Gd(NO₃)₃·6H₂O (P-1, triclinic) by r2SCAN+rVV10 => shortest H–O bond length 0.97 angstrom, shortest N–O bond length 1.22 angstrom, shortest Gd–O bond length 2.34 angstrom
ordered Rb₀.₅Li₀.₅NpTe₂ (Cmcm, orthorhombic) by r2SCAN+rVV10 => Vzz at the Rb nucleus 1.55 ×10²¹ V/m², EFG asymmetry parameter η at the Rb site 0.03, magnitude of CQ(Rb) 4.99 MHz, highest pure quadrupole resonance frequency of rubidium 2.49 MHz, Vzz at the Li nucleus -0.05 ×10²¹ V/m², EFG asymmetry parameter η at the Li site 0.42
In₂CrVO₆ (R3, rhombohedral) by r2SCAN+U => atomic volume 11.2 A^3/atom
LiF, at 300 K by r2SCAN => median phonon mean free path for heat conduction 14 nm, median heat-carrier speed 4.5 km s⁻¹, median lifetime of heat-carrying phonons 3.0 ps
C6H6N2S (P21/c) by r2SCAN+rVV10 => electron m* at 7° relative to the a axis 12 m₀, me*[010] 22 m₀, electron effective mass me* at 7° from the (001) normal 44 m₀
CuBOSe (Cc, monoclinic), at 6 GPa by r2SCAN => static εr 13.3
BeS0.492Se0.508 (F-43m), random alloy by HSE06 => calculated band gap Eg 3.65 eV
Cs₂MoOF₅ (I4mm, tetragonal), (100) slab, 6.4 Å film by r2SCAN => surface EA 3.08 eV
Cu₆GaO₈ (Fm-3m, cubic) by r2SCAN => Cu 3d orbital occupancy per atom 9.2, band center ε_3d − EF of occupied Cu states -3.30 eV, Ga 4s orbital occupancy per atom 0.6, band center ε_4s − EF of occupied Ga states -6.54 eV, Ga 4p orbital occupancy per atom 0.7, band center ε_4p − EF of occupied Ga states -4.98 eV
U₃Fe₂Si₇ (Cmmm, orthorhombic) by r2SCAN => rigidity modulus 86.4 GPa, Young's modulus 212 GPa, Poisson ratio (ν) 0.22, calculated density 8.60 g/cm³, bulk modulus 128 GPa, universal elastic anisotropy index 0.13; vs lab value: density = 8.6 g/cm³ (X-ray density, X-ray diffraction)
Sn₂Se₃ (Cc, monoclinic) by r2SCAN+rVV10 => rigidity modulus 9.4 GPa, Young's modulus 24.4 GPa, Poisson ratio (ν) 0.29, calculated density 5.02 g/cm³, bulk modulus 18.0 GPa, universal elastic anisotropy index 2.9
amorphous Si28Ga10Se62 by r2SCAN+rVV10 (remark: a learned potential made the glass; this method failed its lab check; its conductivities tend to be low) => harmonic (Allen-Feldman) thermal conductivity at 600 K 0.180 W m⁻¹ K⁻¹
YOF(0001) covered by GeSb₂Te₄(0001) by r2SCAN+rVV10 => separation work 0.24 J m⁻², shortest interatomic distance across the interface 3.20 angstrom, interface dipole potential -0.09 eV
antifluorite Be₂C, B_{C} center, in the growth that favours it most by r2SCAN with HSE06 band edges => formation energy in the 0 charge state with the Fermi level at the valence band maximum 1.59 eV, formation energy in the -1 charge state with the Fermi level at the valence band maximum 1.64 eV
Cs₃TlCe₂S₆ (C2/m, monoclinic) by r2SCAN+rVV10 => Vzz at the Tl nucleus 14.2 ×10²¹ V/m², EFG asymmetry parameter η at the Tl site 0.38
RbGd2CuS4 (Cmcm), at 300 K by r2SCAN => frequency below which phonons contribute 50% of κL 45 cm-1, frequency below which phonons contribute 90% of κL 92 cm-1